DFT results

Q: What does r2SCAN give for Pd6SeTe in Amm2, No. 38?
A: The mean imaginary part of the interband dielectric function from 800 to 2500 nm is 37.

Q: What does r2SCAN give for YIrGe in Pnma?
A: The mean imaginary part of the interband dielectric function from 800 to 2500 nm is 22.

Q: What does r2SCAN give for CaRh4B in P6/mmm?
A: The mean imaginary part of the interband dielectric function from 800 to 2500 nm is 48.

Q: What does r2SCAN give for Ag3Zn in Pmmn?
A: The mean imaginary part of the interband dielectric function from 800 to 2500 nm is 22.

Task: estimate the r²SCAN+rVV10 result for GaSe2TeY4 in P2/m, No. 10.
Answer: mean imaginary part of the interband dielectric function from 800 to 2500 nm 15

Q: What does r2SCAN give for intermetallic NaLi5Sn4 in R3m, No. 160?
A: The mean imaginary part of the interband dielectric function from 800 to 2500 nm is 25.

Task: estimate the r2SCAN result for intermetallic Ti3Rh2In3 in P-62m, No. 189.
Answer: mean imaginary part of the interband dielectric function from 800 to 2500 nm 50

Task: estimate the r2SCAN result for intermetallic Ti2RhGa2 in P4/mbm, No. 127.
Answer: mean imaginary part of the interband dielectric function from 800 to 2500 nm 32

Q: What does r2SCAN give for Ba2InSi (barium indium silicide) in Amm2, No. 38?
A: The mean imaginary part of the interband dielectric function from 800 to 2500 nm is 14.

Task: estimate the r2SCAN result for Y2Cu2Sb (yttrium copper antimonide) in P4/mbm, No. 127.
Answer: mean imaginary part of the interband dielectric function from 800 to 2500 nm 31

Q: What does r2SCAN give for Zr2IrGe (zirconium iridium germanide) in P21/m, No. 11?
A: The mean imaginary part of the interband dielectric function from 800 to 2500 nm is 29.

Q: What does r2SCAN give for intermetallic ThRh2 in P63/mmc, No. 194?
A: The mean imaginary part of the interband dielectric function from 800 to 2500 nm is 27.

Task: estimate the r2SCAN result for intermetallic Ta4Rh5Ir4 in I4/m, No. 87.
Answer: mean imaginary part of the interband dielectric function from 800 to 2500 nm 53

Task: estimate the r2SCAN result for intermetallic TiPt2Cu in Pmmn, No. 59.
Answer: mean imaginary part of the interband dielectric function from 800 to 2500 nm 30

Q: What does r2SCAN give for intermetallic MgCo2Ga2 in P4/mbm, No. 127?
A: The mean imaginary part of the interband dielectric function from 800 to 2500 nm is 29.

Task: estimate the r2SCAN result for MgCuAu14 in P4/mmm.
Answer: mean imaginary part of the interband dielectric function from 800 to 2500 nm 16

Task: estimate the r2SCAN result for SrCuAgSn2 in I-4m2.
Answer: mean imaginary part of the interband dielectric function from 800 to 2500 nm 11

Q: What does r2SCAN give for Ag4AuIn in Cmmm?
A: The mean imaginary part of the interband dielectric function from 800 to 2500 nm is 33.

Task: estimate the r2SCAN result for intermetallic CoRhAl2 in P4/mmm, No. 123.
Answer: mean imaginary part of the interband dielectric function from 800 to 2500 nm 20

Q: What does r2SCAN give for Hf2VPtN (hafnium vanadium platinum nitride) in P4/mmm, No. 123?
A: The mean imaginary part of the interband dielectric function from 800 to 2500 nm is 27.

Q: What does r2SCAN give for intermetallic LaIrGa in Pnma, No. 62?
A: The mean imaginary part of the interband dielectric function from 800 to 2500 nm is 38.

Q: What does r2SCAN give for intermetallic Zr6In5Ga in Immm, No. 71?
A: The mean imaginary part of the interband dielectric function from 800 to 2500 nm is 23.

Task: estimate the r2SCAN result for intermetallic Ni3Pt in I4/mmm, No. 139.
Answer: mean imaginary part of the interband dielectric function from 800 to 2500 nm 40

Task: estimate the r2SCAN result for SrIrAlSi2 in I-4m2.
Answer: mean imaginary part of the interband dielectric function from 800 to 2500 nm 22